First-principles data

Compound  Symmetry  Case  Method  Remark  Result  expt.
hexagonal Ge7 Rh12 Y2  P-6  -  r²SCAN  -  E_hull 0.0 meV/atom; atomization energy per atom 5.55 eV per atom; N(EF) 0.34 per eV per atom; bare electronic specific heat coefficient γ 16.6 mJ/(mol K²); mass per unit volume 9.75 g/cm^3  -
orthorhombic Cu4 Hf2 Sc1 Si4  Immm  -  r²SCAN  -  E_hull 13 meV/atom; atomization energy per atom 5.21 eV per atom; N(EF) 0.32 per eV per atom; bare electronic specific heat coefficient γ 8.4 mJ/(mol K²); mass per unit volume 7.91 g/cm^3; formation energy with SOC -0.574 eV per atom  -
Sc3Mg3Co  Fd-3m  -  r²SCAN  -  E_hull 114 meV/atom; atomization energy per atom 3.17 eV per atom; N(EF) 0.97 per eV per atom; bare electronic specific heat coefficient γ 16.03 mJ/(mol K²); mass per unit volume 2.92 g/cm^3  -
tetragonal Ir1 Ni4  I4/mmm  -  PBEsol+DMFT  -  electronic specific heat coefficient 42.575 mJ/(mol K²)  -
tetragonal Ca4 S5 Sc1  I4/mmm  -  r²SCAN  -  E_hull 49 meV/atom; atomization energy per atom 5.06 eV per atom; N(EF) 0.20 per eV per atom; bare electronic specific heat coefficient γ 4.7 mJ/(mol K²); mass per unit volume 2.78 g/cm^3  -
monoclinic Bi3 In5 S12  C2/m  -  r²SCAN  -  CV at 50 K 156 J/(mol K); CV at 100 K 304 J/(mol K); CV at 200 K 428 J/(mol K); CV at 298 K 464 J/(mol K); CV at 600 K 490 J/(mol K); CV at 1000 K 496 J/(mol K)  -
MgV2O6  C2/m  -  PBEsol  -  lowest optical phonon frequency at Γ (imaginary shown as negative) 93.68 cm-1; αV/3 (300 K) 13.71 ×10⁻⁶ K⁻¹; overall Grueneisen parameter (T = 300 K) 0.456; isobaric heat capacity at 300 K 164.07 J/(mol K); entropy at 298.15 K 170.73 J/(mol K)  heat capacity 39.47 cal/(mol K) (298 K), standard entropy 160.7 J/(mol K) (298 K)
CoTaZrB metallic glass (atomic ratio Co:Ta:Zr:B = 84:4:4:8)  -  -  r²SCAN  a learned potential made the glass  lattice vibrational entropy at 300 K 3.44 k_B per atom; zero-point vibrational energy 40.3 meV/atom  -
V3Ga2  -  (100) film, about 10 Å thick, with Zn for the outermost Ga  PBEsol+DMFT  -  electronic specific heat coefficient 20.080 mJ/(mol K²)  -
cubic Nb1 Pt3  Pm-3m  -  r²SCAN  -  lowest optical phonon frequency at Γ (imaginary shown as negative) 101.5 cm-1; αV/3 (300 K) 9.379 ×10⁻⁶ K⁻¹; overall Grueneisen parameter (T = 300 K) 2.891; isobaric heat capacity at 300 K 102.24 J/(mol K); entropy at 298.15 K 163.44 J/(mol K)  -
tetragonal Ag2 Co1 F6  P4_2/mnm  -  r2SCAN+U  -  E_hull 24 meV/atom; N(EF) 0.40 per eV per atom; bare electronic specific heat coefficient γ 8.55 mJ/(mol K²); mass per unit volume 5.16 g/cm^3  -
orthorhombic As1 Cu2 La1 N1  Cmcm  -  r²SCAN  -  E_hull 25 meV/atom; atomization energy per atom 4.59 eV per atom; N(EF) 0.31 per eV per atom; bare electronic specific heat coefficient γ 3.70 mJ/(mol K²); mass per unit volume 7.55 g/cm^3  -
trigonal Pb3 Se1 Te2  P-3m1  -  r²SCAN  -  lowest optical phonon frequency at Γ (imaginary shown as negative) 20.45 cm-1; αV/3 (300 K) 25.00 ×10⁻⁶ K⁻¹; linear thermal expansion coefficient perpendicular to the c axis at 300 K 25.80 ×10⁻⁶ K⁻¹; CTE ∥ c at 300 K 23.42 ×10⁻⁶ K⁻¹; overall Grueneisen parameter (T = 300 K) 2.715; isobaric heat capacity at 300 K 157.08 J/(mol K)  -
orthorhombic Au1 Ti3  Cmcm  -  PBEsol+DMFT  -  electronic specific heat coefficient 10.348 mJ/(mol K²)  -
tetragonal O2 Sb3 Sr6  I4/mmm  -  r2SCAN+rVV10  -  E_hull 72 meV/atom; atomization energy per atom 4.21 eV per atom; N(EF) 0.50 per eV per atom; bare electronic specific heat coefficient γ 13.1 mJ/(mol K²); mass per unit volume 4.68 g/cm^3; formation energy with SOC -1.873 eV per atom  -
monoclinic Li4 Ni3 O16 Te2 Ti3  Cm  -  harmonic phonons (r2SCAN, with PBEsol+U's Born charges)  -  r²SCAN-calculated S_vib at 298 K 468 J/(mol K); CV(298 K) from r2SCAN harmonic phonons 521 J/(mol K); frequency of the top phonon branch at Γ at the r2SCAN level, ignoring LO-TO splitting 759 cm-1; most negative vibrational frequency with the r2SCAN meta-GGA (0 if all frequencies are real) 0 cm-1; lowest zone-centre optical mode frequency calculated with r2SCAN (negative if imaginary) 83 cm-1; first moment of the normalized r2SCAN phonon density of states 379 cm-1  -
NiPd4Au3  I4/mmm  -  r²SCAN  -  E_hull 38 meV/atom; atomization energy per atom 3.96 eV per atom; N(EF) 0.60 per eV per atom; bare electronic specific heat coefficient γ 11.20 mJ/(mol K²); mass per unit volume 14.41 g/cm^3; formation energy with SOC -0.058 eV per atom  -
triclinic As2 Pd8 Sn1  P-1  -  r²SCAN  -  E_hull 20 meV/atom; atomization energy per atom 4.22 eV per atom; N(EF) 0.34 per eV per atom; bare electronic specific heat coefficient γ 8.9 mJ/(mol K²); mass per unit volume 10.67 g/cm^3; formation energy with SOC -0.415 eV per atom  -
Ce3HfO7  Cmcm  -  r2SCAN+U  -  E_hull 7 meV/atom; N(EF) 1.13 per eV per atom; bare electronic specific heat coefficient γ 29.4 mJ/(mol K²); mass per unit volume 7.34 g/cm^3; DOS(EF) (with SOC) 1.14 per eV per atom  -
monoclinic Al2 Bi5 O12  C2/m  -  r²SCAN  -  E_hull 76 meV/atom; atomization energy per atom 4.44 eV per atom; N(EF) 0.30 per eV per atom; bare electronic specific heat coefficient γ 13.7 mJ/(mol K²); mass per unit volume 8.57 g/cm^3; formation energy with SOC -1.539 eV per atom  -
orthorhombic Co4 Ir2 Ni1  Imm2  -  PBEsol+DMFT  -  electronic specific heat coefficient 80.85 mJ/(mol K²)  -
monoclinic Ag3 Ba1 Sn2  C2/m  -  r²SCAN  -  E_hull 62 meV/atom; atomization energy per atom 3.16 eV per atom; N(EF) 0.50 per eV per atom; bare electronic specific heat coefficient γ 7.02 mJ/(mol K²); mass per unit volume 7.45 g/cm^3; formation energy with SOC -0.297 eV per atom  -
tetragonal Ga1 Nb1 Sc1  P4/nmm  -  PBEsol+DMFT  -  electronic specific heat coefficient 4.041 mJ/(mol K²)  -
orthorhombic Al1 Li3 O5 Si1  Pna2_1  -  r²SCAN  -  lattice vibrational entropy at 50 K 3 J/(mol K); lattice vibrational entropy at 100 K 19 J/(mol K); lattice vibrational entropy at 200 K 72 J/(mol K); lattice vibrational entropy at 298 K 127 J/(mol K); lattice vibrational entropy at 600 K 263 J/(mol K); lattice vibrational entropy at 1000 K 381 J/(mol K)  -
orthorhombic B1 Mn1 Nb1  Pmma  -  r²SCAN  -  E_hull 76 meV/atom; atomization energy per atom 5.77 eV per atom; N(EF) 0.53 per eV per atom; bare electronic specific heat coefficient γ 3.78 mJ/(mol K²); mass per unit volume 7.65 g/cm^3  -
orthorhombic Pb1 S3 Zr1  Pnma  -  r²SCAN  -  CV at 50 K 38.0 J/(mol K); CV at 100 K 73.5 J/(mol K); CV at 200 K 106.0 J/(mol K); CV at 298 K 115.5 J/(mol K); CV at 600 K 122.5 J/(mol K); CV at 1000 K 124.0 J/(mol K)  -
Cu3As  Pm-3m  -  r2SCAN, harmonic, at constant volume  -  CV(298 K) from r2SCAN harmonic phonons 96.0 J/(mol K)  Cu3As (phase not stated): heat capacity 93.1 J/(mol K) (298 K)
orthorhombic Ga1 In2 Mg4  Cmcm  -  r²SCAN  -  E_hull 86 meV/atom; atomization energy per atom 2.13 eV per atom; N(EF) 0.38 per eV per atom; bare electronic specific heat coefficient γ 6.30 mJ/(mol K²); mass per unit volume 4.17 g/cm^3  -
trigonal C4 Mo1 Si1 Ti2  P3m1  -  PBEsol+DMFT  -  electronic specific heat coefficient 5.984 mJ/(mol K²)  -
cubic Cs2 F6 Pd1 Sr1  Fm-3m  -  a learned potential, quasi-harmonic to first order, at constant pressure, on a structure that the potential relaxed and DFT didn't  -  constant-pressure heat capacity at 300 K from a machine-learning potential 232 J/(mol K)  -
tetragonal Mn1 Pd3 Sn4 Sr2  P-4m2  -  r²SCAN  -  E_hull 36 meV/atom; atomization energy per atom 3.86 eV per atom; N(EF) 0.49 per eV per atom; bare electronic specific heat coefficient γ 11.5 mJ/(mol K²); mass per unit volume 7.22 g/cm^3; formation energy with SOC -0.643 eV per atom  -
hexagonal Bi1 N2 Sc4 Sn1  P-6m2  -  r²SCAN  -  E_hull 137 meV/atom; atomization energy per atom 5.24 eV per atom; N(EF) 0.51 per eV per atom; bare electronic specific heat coefficient γ 9.60 mJ/(mol K²); mass per unit volume 6.42 g/cm^3; formation energy with SOC -1.330 eV per atom  -